First-principles data

Sr$_2$Pd$_3$SnAs$_4$ in P$\bar{4}$m2
functional: r2SCAN meta-GGA
E$_{hull}$: 107 meV atom⁻¹
cohesive energy of the solid: 3.77 eV/atom
DOS(E$_F$): 0.35 per eV per atom
bare Sommerfeld coefficient: 8.3 mJ/(mol K²)
calculated density: 7.04 g/cm^3
formation energy with SOC: -0.701 eV/atom

Sr$_2$GaIrO$_6$ in C2/m
functional: r2SCAN meta-GGA
E$_{hull}$: 17 meV atom⁻¹
cohesive energy of the solid: 5.20 eV/atom
DOS(E$_F$): 0.28 per eV per atom
bare Sommerfeld coefficient: 6.5 mJ/(mol K²)
calculated density: 7.43 g/cm^3
formation energy with SOC: -2.159 eV/atom

Y$_2$Pt$_6$Sn in C2/m
functional: r2SCAN meta-GGA
E$_{hull}$: 53 meV atom⁻¹
cohesive energy of the solid: 6.02 eV/atom
DOS(E$_F$): 0.40 per eV per atom
bare Sommerfeld coefficient: 8.46 mJ/(mol K²)
calculated density: 14.3 g/cm^3
formation energy with SOC: -0.923 eV/atom

fcc ruthenium (Ru)
functional: PBEsol+DMFT
electronic specific-heat coefficient γ: 3.162 mJ/(mol K²)
experiment: Ru (P63/mmc): Sommerfeld coefficient = 3 mJ/(mol K²)